First-principles data

With G0W0@r2SCAN, we obtain for Al5Si4C4N5 (space group P3m1) a calculated minimum direct gap minus fundamental gap from G0W0, excluding exciton binding of 1.23 eV.